First-principles data

orthorhombic Au1 Pd2 Zr2 (Cmcm) by r²SCAN → C11 220 GPa, C12 116 GPa, C13 110 GPa, C22 241 GPa, C23 106 GPa, C33 226 GPa
Y2RhSi (Amm2) by r²SCAN → C11 118 GPa, C12 81.8 GPa, C13 82.4 GPa, C22 119 GPa, C23 65.4 GPa, C33 119 GPa
triclinic C$_{12}$H$_{12}$CdI$_{2}$N$_{6}$ (P-1) by r2SCAN+rVV10 → C44 12.0 GPa, C55 6.0 GPa, C66 6.7 GPa, C14 -2.7 GPa, C15 1.5 GPa, C16 -2.3 GPa
C13H11CuN3O5S (P1) by r2SCAN+rVV10 → C44 6.3 GPa, C55 3.8 GPa, C66 6.4 GPa, C14 -0.9 GPa, C15 -0.2 GPa, C16 0.1 GPa
monoclinic Mg7 Pt4 Sr3 (C2/m) by r²SCAN → C44 33.5 GPa, C55 20.0 GPa, C66 33.2 GPa, C15 -3.3 GPa, C25 1.5 GPa, C35 2.0 GPa
orthorhombic Ca2 Mg2 Zn1 (Cmc2$_{1}$) by r²SCAN → C44 13.3 GPa, C55 27.4 GPa, C66 27.0 GPa
monoclinic C$_{12}$H$_{17}$NO$_{4}$S (P2$_{1}$) by r2SCAN+rVV10 → C46 0.1 GPa
monoclinic Fe1 O1 S1 Sr1 (P2$_{1}$/m) by r²SCAN → C11 144 GPa, C12 89.1 GPa, C13 21.7 GPa, C22 140 GPa, C23 32.8 GPa, C33 134 GPa
orthorhombic Nb1 Ni1 Ta1 (Ima2) by r²SCAN → C44 63.0 GPa, C55 86.3 GPa, C66 86.5 GPa
RbCrO3Cl (P21/c) by r²SCAN → C44 7.4 GPa, C55 6.0 GPa, C66 7.4 GPa, C15 2.4 GPa, C25 0.2 GPa, C35 0.6 GPa
monoclinic Cl3 K1 Tc1 (C2/c) by r2SCAN+rVV10 → C46 7.5 GPa
Rb2Mn3O4 (C2/c) by r2SCAN+U → C11 80.2 GPa, C12 29.3 GPa, C13 31.4 GPa, C22 86.3 GPa, C23 43.1 GPa, C33 92.9 GPa